Calculated properties

BaSbO(BO3) (Pnma, No. 62) | DFT (r2SCAN) | gap slope with pressure: 9.6 meV/GPa | computed gap slope with log volume: -0.49 eV | computed least direct gap slope with log volume: -0.01 eV | hydrostatic bulk modulus: 51.1 GPa
Mg2SnVO6 (P1, No. 1) | r²SCAN+U | gap slope with pressure: -7.1 meV/GPa | computed gap slope with log volume: 1.28 eV | computed least direct gap slope with log volume: 1.33 eV | log moment slope with log volume: 0.44 | hydrostatic bulk modulus: 180 GPa